{"compound": "ZnTh(BO3)2", "space_group": "No. 118", "method": "DFT (LDA)", "volume of the unit cell (Z = 2) [Å³]": 240.8}
{"compound": "In2YAlN4", "space_group": "No. 156", "method": "PET-OMAD-S (machine-learned potential)", "volume of the unit cell (8 atoms) [Å³]": 118.4}
{"compound": "Ca3Mg6Sb2PAs3", "space_group": "No. 157", "method": "DFT (r2SCAN)", "volume of the unit cell [Å³]": 370.7, "number of atoms in the cell": 15}
{"compound": "alpha-Sn", "space_group": "Fd-3m", "method": "DFT (LDA)", "volume of the unit cell (8 atoms) [Å³]": 271.7}
{"compound": "KLi2VS4", "space_group": "No. 121", "method": "r2SCAN+rVV10", "volume of the unit cell (Z = 2) [Å³]": 351.8}
{"compound": "RbTlO", "space_group": "P4/nmm", "method": "DFT (PBEsol)", "volume of the unit cell [Å³]": 184.9, "number of atoms in the cell": 6}
{"compound": "Li4Ti2V3O9", "space_group": "C2/m", "method": "r2SCAN+U", "volume of the unit cell [Å³]": 324.4, "number of formula units Z": 2}
{"compound": "wurtzite HgTe", "method": "r2SCAN+rVV10", "volume of the unit cell (Z = 2) [Å³]": 139.1}
{"compound": "ordered PbS0.8Se0.2", "space_group": "No. 12", "method": "DFT (LDA)", "volume of the unit cell (20 atoms) [Å³]": 511.7}
{"compound": "CuHgGaTe3", "space_group": "No. 8", "method": "DFT (r2SCAN)", "volume of the unit cell [Å³]": 357.7, "number of atoms in the cell": 12}
{"compound": "Li4WO4", "space_group": "No. 87", "method": "SevenNet-0+D3(BJ) (machine-learned potential)", "remark": "doubtful: it relaxed to a cell whose proportions differ from the given one's by over 8%", "volume of the unit cell [Å³]": 188.5, "number of formula units Z": 2, "volume per atom [Å³]": 10.47}
{"compound": "K2AgIn3Se6", "space_group": "No. 15", "method": "RPBE", "volume of the unit cell [Å³]": 3251, "number of atoms in the cell": 96}